DFT results

Ti3Fe2Be (#123) / the RPA on formation and cohesion (on r2SCAN's orbitals) / atomisation energy per atom within the random phase approximation (RPA): 4.55 eV/atom
La4Bi2PSe (#10) / r2SCAN+rVV10 / average Bader volume of La: 24.1 Å3 / average Bader volume of Bi: 44.5 Å3 / average Bader volume of P: 35.0 Å3 / average Bader volume of Se: 34.9 Å3
CaMg2Au2Zn2 (#166) / r²SCAN / R(450 nm): 49 % / R(550 nm): 75 % / R(633 nm): 77 % / R(650 nm): 78 %
Rb3Ac2BiS6 (C2/m), Ac vacancy, in the growth that favours it most / r2SCAN+rVV10 with HSE06 band edges (remark: further charges may be stable) / formation energy in the +3 charge state with the Fermi level at the valence band maximum: -0.22 eV / formation energy in the +2 charge state with the Fermi level at the valence band maximum: 0.87 eV / formation energy in the +1 charge state with the Fermi level at the valence band maximum: 1.43 eV / formation energy in the -1 charge state with the Fermi level at the valence band maximum: 4.18 eV / formation energy in the -3 charge state with the Fermi level at the valence band maximum: 6.54 eV